Calculated properties

Compound	Symmetry	System	Method	Electronic heat capacity coefficient γ [mJ/(mol K²)]
cubic Mn2TiSb(1 1 0) surface	Fm-3m	4.2 Å thick	PBEsol+DMFT	76.08